[PBE+U] Sr2NbZrO6 (P4/mmm): unit cell volume = 139.7 Å³, number of formula units Z = 1, volume per atom = 13.97 Å³
[PBEsol] La2Y2O4TeSe (Amm2): conventional cell volume = 387.6 Å³, number of atoms in the cell = 20, volume per atom = 19.38 Å³
[r2SCAN] La3Si4 (Immm): cell volume = 335.9 Å³, number of formula units Z = 2
[WC] β-LiAl (Fd-3m): volume of the unit cell (16 atoms) = 256.2 Å³, volume per atom = 16.01 Å³